Simulation summary

With MACE-MPA-0 (machine-learned potential), we obtain for V in Im-3m a unit cell volume of 26.45 Å³ and a number of atoms in the cell of 2.